HSE06 + SOC run on trigonal BaCa₂Te₃ (P3̄m1, no. 164) finished: σaa/τ at zero doping and T = 900 K = 7.4e-05 ×10¹⁸ per Ω m s, conductivity-to-relaxation-time ratio (undoped, c direction, 900 K) = 7.3e-05 ×10¹⁸ per Ω m s